Computed values

Conduction electrons in HfMgO₃ [R3c, No. 161] was studied in HSE06+SOC, where its maximum power factor per unit relaxation time (PF/τ) at 300 K equals 32 ×10¹⁰ W/(m K² s), its maximum power factor per unit relaxation time (PF/τ) at 600 K equals 53 ×10¹⁰ W/(m K² s) and its maximum power factor per unit relaxation time (PF/τ) at 900 K equals 63 ×10¹⁰ W/(m K² s).
Within HSE06+SOC, conduction electrons in cubic BiAgCs₂Cl₆ is found to have a maximum power factor per unit relaxation time (PF/τ) at 300 K of 13 ×10¹⁰ W/(m K² s), a maximum power factor per unit relaxation time (PF/τ) at 600 K of 25 ×10¹⁰ W/(m K² s) and a maximum power factor per unit relaxation time (PF/τ) at 900 K of 27 ×10¹⁰ W/(m K² s).
Within r2SCAN+SOC, conduction electrons in ScBiTe₃ [R3m, No. 160] (remark: The undoped crystal's own electrons and holes change the coefficient by 10 μV/K or more up to 10¹⁹ per cm³ at 300 K, up to 10¹⁹ at 600 K and up to 10²⁰ at 900 K, and the second set's often at heavier doping and lower temperature too. Those values, of which some even have their sign reversed, hang on the gap, and on giving electrons and holes the same relaxation time. r2SCAN usually makes a gap too narrow. HSE06 gives these bands a gap of 0.02 eV) is found to have a maximum power factor per unit relaxation time (PF/τ) at 300 K of 2.6 ×10¹⁰ W/(m K² s), a maximum power factor per unit relaxation time (PF/τ) at 600 K of 6.9 ×10¹⁰ W/(m K² s) and a maximum power factor per unit relaxation time (PF/τ) at 900 K of 11 ×10¹⁰ W/(m K² s).
Within r2SCAN+SOC, conduction electrons in HgCu₂SiTe₂S₂ [C2, No. 5] (remark: The undoped crystal's own electrons and holes change the coefficient by 10 μV/K or more up to 10¹⁸ per cm³ at 600 K and up to 10¹⁹ at 900 K, and the second set's often at heavier doping and lower temperature too. Those values hang on the gap, and on giving electrons and holes the same relaxation time. r2SCAN usually makes a gap too narrow. HSE06 gives these bands a gap of 0.96 eV) is found to have a (PF/τ)_max (300 K, abs(S) ≥ 100 μV/K) of 2.7 ×10¹⁰ W/(m K² s) and a (PF/τ)_max (600 K, abs(S) ≥ 100 μV/K) of 16 ×10¹⁰ W/(m K² s).
Holes in TiI₄O₁₂ [P1̄, No. 2] was studied in r2SCAN+SOC, where its maximum power factor per unit relaxation time (PF/τ) at 300 K equals 11 ×10¹⁰ W/(m K² s), its maximum power factor per unit relaxation time (PF/τ) at 600 K equals 15 ×10¹⁰ W/(m K² s) and its maximum power factor per unit relaxation time (PF/τ) at 900 K equals 16 ×10¹⁰ W/(m K² s).
Holes in MgAg₂SiTe₄ [I4̄2m, No. 121] was studied in HSE06+SOC, where its (PF/τ)_max (300 K, abs(S) ≥ 100 μV/K) equals 5.4 ×10¹⁰ W/(m K² s) and its (PF/τ)_max (600 K, abs(S) ≥ 100 μV/K) equals 26 ×10¹⁰ W/(m K² s).
Within r2SCAN+SOC, conduction electrons in Al₅O₃N₃ [Pmm2, No. 25] is found to have a maximum power factor per unit relaxation time (PF/τ) at 300 K of 5.6 ×10¹⁰ W/(m K² s), a maximum power factor per unit relaxation time (PF/τ) at 600 K of 18 ×10¹⁰ W/(m K² s) and a maximum power factor per unit relaxation time (PF/τ) at 900 K of 36 ×10¹⁰ W/(m K² s).
Holes in ScBi₃Se₆ [P2₁/m, No. 11] was studied in HSE06+SOC, where its maximum power factor per unit relaxation time (PF/τ) at 300 K equals 3.8 ×10¹⁰ W/(m K² s), its maximum power factor per unit relaxation time (PF/τ) at 600 K equals 7.4 ×10¹⁰ W/(m K² s) and its maximum power factor per unit relaxation time (PF/τ) at 900 K equals 12 ×10¹⁰ W/(m K² s).
Holes in SnAgSbS₄ [Imma, No. 74] was studied in HSE06+SOC, where its maximum power factor per unit relaxation time (PF/τ) at 300 K equals 18 ×10¹⁰ W/(m K² s), its maximum power factor per unit relaxation time (PF/τ) at 600 K equals 40 ×10¹⁰ W/(m K² s) and its maximum power factor per unit relaxation time (PF/τ) at 900 K equals 55 ×10¹⁰ W/(m K² s).
Holes in C₁₀H₂₆O₆P₂Sn [P1̄, No. 2] was studied in HSE06+SOC (remark: The holes are so heavy that they may hop rather than move in bands, which the calculation assumes), where its maximum power factor per unit relaxation time (PF/τ) at 300 K equals 4.6 ×10¹⁰ W/(m K² s), its maximum power factor per unit relaxation time (PF/τ) at 600 K equals 4.4 ×10¹⁰ W/(m K² s) and its maximum power factor per unit relaxation time (PF/τ) at 900 K equals 3.5 ×10¹⁰ W/(m K² s).
Within r2SCAN+SOC, holes in GaCuTeSe [R3m, No. 160] (remark: The undoped crystal's own electrons and holes change the coefficient by 10 μV/K or more up to 10²⁰ per cm³ at 300 K, up to 10²¹ at 600 K and up to 10²¹ at 900 K, and the second set's often at heavier doping and lower temperature too. Those values, of which some even have their sign reversed, hang on the overlap, and on giving electrons and holes the same relaxation time. r2SCAN can close a real gap. HSE06 gives these bands no gap) is found to have a maximum power factor per unit relaxation time (PF/τ) at 300 K of 2.4 ×10¹⁰ W/(m K² s), a maximum power factor per unit relaxation time (PF/τ) at 600 K of 1.8 ×10¹⁰ W/(m K² s) and a maximum power factor per unit relaxation time (PF/τ) at 900 K of 0.29 ×10¹⁰ W/(m K² s).
Within r2SCAN+SOC, conduction electrons in AgBaSF [P4/nmm, No. 129] is found to have a maximum power factor per unit relaxation time (PF/τ) at 300 K of 2.6 ×10¹⁰ W/(m K² s), a maximum power factor per unit relaxation time (PF/τ) at 600 K of 6.7 ×10¹⁰ W/(m K² s) and a maximum power factor per unit relaxation time (PF/τ) at 900 K of 11 ×10¹⁰ W/(m K² s).
Conduction electrons in wurtzite InN was studied in r2SCAN+SOC (remark: The undoped crystal's own electrons and holes change the coefficient by 10 μV/K or more up to 10¹⁸ per cm³ at 600 K and up to 10¹⁹ at 900 K, and the second set's often at heavier doping and lower temperature too. Those values hang on the gap, and on giving electrons and holes the same relaxation time. r2SCAN usually makes a gap too narrow. HSE06 gives these bands a gap of 0.68 eV), where its (PF/τ)_max (300 K, abs(S) ≥ 100 μV/K) equals 0.39 ×10¹⁰ W/(m K² s).
Holes in Zn₂SrN₂ [P3̄m1, No. 164] was studied in HSE06+SOC, where its (PF/τ)_max (300 K, abs(S) ≥ 100 μV/K) equals 10 ×10¹⁰ W/(m K² s).
Within r2SCAN+SOC, electrons in K2AgAs [Cmcm] is found to have a maximum power factor per unit relaxation time (PF/τ) at 300 K of 5.0 ×10¹⁰ W/(m K² s), a maximum power factor per unit relaxation time (PF/τ) at 600 K of 18 ×10¹⁰ W/(m K² s) and a maximum power factor per unit relaxation time (PF/τ) at 900 K of 38 ×10¹⁰ W/(m K² s).
Within HSE06+SOC, conduction electrons in PbZnCa [P6₃mc, No. 186] is found to have a maximum power factor per unit relaxation time (PF/τ) at 300 K of 8.3 ×10¹⁰ W/(m K² s), a maximum power factor per unit relaxation time (PF/τ) at 600 K of 27 ×10¹⁰ W/(m K² s) and a maximum power factor per unit relaxation time (PF/τ) at 900 K of 51 ×10¹⁰ W/(m K² s).
Electrons in YCuZnAs2 [P3m1] was studied in HSE06+SOC, where its maximum power factor per unit relaxation time (PF/τ) at 300 K equals 21 ×10¹⁰ W/(m K² s), its maximum power factor per unit relaxation time (PF/τ) at 600 K equals 58 ×10¹⁰ W/(m K² s) and its maximum power factor per unit relaxation time (PF/τ) at 900 K equals 97 ×10¹⁰ W/(m K² s).
Holes in Ba₃Sb₂O [Pbam, No. 55] was studied in HSE06+SOC, where its maximum power factor per unit relaxation time (PF/τ) at 300 K equals 7.9 ×10¹⁰ W/(m K² s), its maximum power factor per unit relaxation time (PF/τ) at 600 K equals 16 ×10¹⁰ W/(m K² s) and its maximum power factor per unit relaxation time (PF/τ) at 900 K equals 23 ×10¹⁰ W/(m K² s).
Within r2SCAN+SOC, conduction electrons in zinc-blende MgS is found to have a maximum power factor per unit relaxation time (PF/τ) at 300 K of 7.9 ×10¹⁰ W/(m K² s), a maximum power factor per unit relaxation time (PF/τ) at 600 K of 26 ×10¹⁰ W/(m K² s) and a maximum power factor per unit relaxation time (PF/τ) at 900 K of 49 ×10¹⁰ W/(m K² s).
Within HSE06+SOC, holes in BaZnOTe [P63mc] is found to have a maximum power factor per unit relaxation time (PF/τ) at 300 K of 3.8 ×10¹⁰ W/(m K² s), a maximum power factor per unit relaxation time (PF/τ) at 600 K of 10 ×10¹⁰ W/(m K² s) and a maximum power factor per unit relaxation time (PF/τ) at 900 K of 17 ×10¹⁰ W/(m K² s).
Holes in CdMg₂Se₃ [Cc, No. 9] was studied in HSE06+SOC, where its maximum power factor per unit relaxation time (PF/τ) at 300 K equals 9.3 ×10¹⁰ W/(m K² s), its maximum power factor per unit relaxation time (PF/τ) at 600 K equals 24 ×10¹⁰ W/(m K² s) and its maximum power factor per unit relaxation time (PF/τ) at 900 K equals 36 ×10¹⁰ W/(m K² s).
Conduction electrons in AlMgBO₄ [Pnma, No. 62] was studied in HSE06+SOC, where its maximum power factor per unit relaxation time (PF/τ) at 300 K equals 2.8 ×10¹⁰ W/(m K² s), its maximum power factor per unit relaxation time (PF/τ) at 600 K equals 7.8 ×10¹⁰ W/(m K² s) and its maximum power factor per unit relaxation time (PF/τ) at 900 K equals 14 ×10¹⁰ W/(m K² s).
Holes in ZnHgSe₂ [Cm, No. 8] was studied in HSE06+SOC, where its maximum power factor per unit relaxation time (PF/τ) at 300 K equals 6.5 ×10¹⁰ W/(m K² s), its maximum power factor per unit relaxation time (PF/τ) at 600 K equals 22 ×10¹⁰ W/(m K² s) and its maximum power factor per unit relaxation time (PF/τ) at 900 K equals 41 ×10¹⁰ W/(m K² s).
Conduction electrons in SnBi₂Se₄ [R3̄m, No. 166] was studied in r2SCAN+SOC (remark: The undoped crystal's own electrons and holes change the coefficient by 10 μV/K or more up to 10¹⁸ per cm³ at 300 K, up to 10¹⁹ at 600 K and up to 10²⁰ at 900 K, and the second set's often at heavier doping and lower temperature too. Those values, of which some even have their sign reversed, hang on the gap, and on giving electrons and holes the same relaxation time. r2SCAN usually makes a gap too narrow. HSE06 gives these bands a gap of 0.20 eV), where its maximum power factor per unit relaxation time (PF/τ) at 300 K equals 1.6 ×10¹⁰ W/(m K² s), its maximum power factor per unit relaxation time (PF/τ) at 600 K equals 5.8 ×10¹⁰ W/(m K² s) and its maximum power factor per unit relaxation time (PF/τ) at 900 K equals 18 ×10¹⁰ W/(m K² s).